Computed values

When Au substituting for Pb (site 4 of 7) in Pb7S3SeTe3 (Cm) (1 in 21) is calculated with DFT-HSE06, the theoretical maximum gap around the Fermi energy is 0.559 eV and the theoretical ε(lowest unoccupied) − ε(highest occupied) is 0.000 eV. We ran DFT-HSE06 on BaCuScTe3 (Cmcm, no. 63) and found that its theoretical maximum gap around the Fermi energy is 0.887 eV and its theoretical ε(lowest unoccupied) − ε(highest occupied) is 0.887 eV.